First-principles data

Crystal & Space group & Case & Method & Result \\
\hline
YSi₃ & I4/mmm & at 600 K & r2SCAN & median mean free path Λ of thermal energy carriers 9.0 nm; v_median of heat-carrying phonons 3.2 km s⁻¹; median phonon lifetime (heat-carrying modes) 2.3 ps \\
Sc₆Zn₂CO & Fm3̄m & - & AM05 & E_f -0.96 eV atom⁻¹ \\
Mg₃Ti₂TaN₆ & C2/m & - & r2SCAN & shear modulus 168 GPa; Young's modulus of elasticity 403 GPa; transverse contraction ratio 0.20; ρ 6.00 g/cc; hydrostatic bulk modulus 220 GPa; universal anisotropy factor AU 0.21 \\
Mg₂RuIr₅B₂ & P4/mbm & - & r2SCAN & calculated electronic band gap Eg with SOC included 0.00 eV \\
La₂TiVO₆ & P2₁/c & - & r2SCAN+U & phonon cut-off frequency ν_max 659 cm-1; mean phonon frequency 318 cm-1; equivalent Debye temperature for the first phonon frequency moment 611 K; width of the widest forbidden frequency range between phonon bands 53 cm-1; zero-point energy 59.2 meV per atom; constant-volume specific heat capacity at 298 K 0.424 kJ/(kg K) \\
SrAs2O6 & P-31m & Li on Sr's site & r2SCAN with HSE06 band edges & ZPL of the conduction-band-to-defect transition (initial charge state 0) 4.05 eV; reorganization energy for electron capture by the q = 0 defect 1.32 eV; mean phonon energy ħω for electron capture at q = 0 65 meV; Huang–Rhys factor S (lower bound, electron capture, q = 0) 20.4; classical barrier for nonradiative electron capture in the 0 charge state 1.41 eV; emission maximum assuming radiative electron capture by a center of charge 0 2.73 eV \\
Pd₄Au & Immm & - & r2SCAN & shear modulus 44 GPa \\
BiSbTe & Pnma & (210) face, Te termination above Bi, Sb and Te & r2SCAN+rVV10 & outward displacement of the outermost Te atoms relative to the slab centre -0.01 angstrom \\
PtZn₃ & I4/mmm & (100) face, 7.6 Å film & HSE06 & work function Φ 4.19 eV \\
Fe(NH3)2PO4 & P21/c & - & HSE06 & calculated Eg 3.96 eV \\
K4Np3ZrS8 & R-3m & - & r2SCAN+rVV10 & highest spin moment in any atom-centred sphere 3.64 Bohr magnetons \\
Rb4SnS4 & P-43n & - & r2SCAN+rVV10 & conduction-band effective mass 0.47 mₑ \\